Simulation summary

crystal, space group, method, result
wurtzite BeTe, -, r2SCAN+rVV10, unit cell volume 89.64 Å³; number of atoms in the cell 4; volume per atom 22.41 Å³
hexagonal TiSrO3, "P63/mmc, No. 194", CHGNet 0.3.0 (machine-learned potential), unit cell volume (Z = 6) 380.5 Å³; volume per atom 12.68 Å³
orthorhombic SrO2, "Cmcm, No. 63", r2SCAN+D4, unit cell volume 206.6 Å³; number of formula units Z 4
In2CH2, P-3m1, DFT (LDA), unit cell volume 76.67 Å³; number of formula units Z 1
rhombohedral Mo4Cr, "R-3m, No. 166", DFT-HSE06, unit cell volume (hexagonal axes) 219.6 Å³; number of formula units Z 3
MnGa2S4, I-4, MACE-MPA-0 (machine-learned potential), unit cell volume 312.7 Å³; number of formula units Z 2
monoclinic BiInSe2, "Pm, No. 6", PET-OMAD-S (machine-learned potential), unit cell volume (Z = 2) 213.0 Å³
tetragonal Cr5B4, "P42/mmc, No. 131", DFT-r2SCAN, unit cell volume (18 atoms) 157.1 Å³
triclinic BaB2ZrS3O3, "P1, No. 1", HISS, unit cell volume 177.0 Å³; number of formula units Z 1; volume per atom 17.70 Å³
Cs2ThPu3O12, R-3, r2SCAN+U, unit cell volume (hexagonal axes) 1074 Å³; number of atoms in the cell 54
In2PSb, Cm, OFR2, unit cell volume 473.3 Å³; number of atoms in the cell 16
monoclinic Co4Nd2Ba2O11, "P2/m, No. 10", r2SCAN+U, unit cell volume (19 atoms) 237.7 Å³
cubic KRbLiSb, "F-43m, No. 216", DFT-PBEsol, unit cell volume (Z = 4) 571.8 Å³
Zr4RhCu, Cmmm, rMS-RPBEl, unit cell volume 232.0 Å³; number of formula units Z 2
rhombohedral Bi2Ca3Ba3SbH3, "R32, No. 155", DFT-HSE06, "unit cell volume (hexagonal axes, 36 atoms) 1052 Å³"
monoclinic P, "P2/m, No. 10", r2SCAN+D3(BJ), unit cell volume 79.66 Å³; number of atoms in the cell 4